Calculated properties

## antiperovskite Sr₃GeO (Pnma), -0.75% biaxial strain in the (001) plane
hybrid DFT (HSE06) results
calculated lowest direct bandgap: 0.838 eV

## intermetallic Ru₂Ir (P6₃/mmc)
DFT (r2SCAN) results
mean atomic volume: 14 Å³/atom

## amorphous GeTeSe (atomic ratio Ge:Te:Se = 20:38:42)
r2SCAN+rVV10 results
remark: a learned potential made the glass
harmonic lattice specific heat CV at 100 K: 0.192 J/g·K
harmonic lattice specific heat CV at 150 K: 0.222 J/g·K
harmonic lattice specific heat CV at 200 K: 0.236 J/g·K
harmonic lattice specific heat CV at 250 K: 0.244 J/g·K
harmonic lattice specific heat CV at 300 K: 0.248 J/g·K
harmonic lattice specific heat CV at 400 K: 0.253 J/g·K

## intermetallic SrZn₄ (Cmcm)
DFT (r2SCAN) results
reflectance at 450 nm: 69 %
reflectance at 550 nm: 71 %
reflectance at 633 nm: 70 %
reflectance at 650 nm: 72 %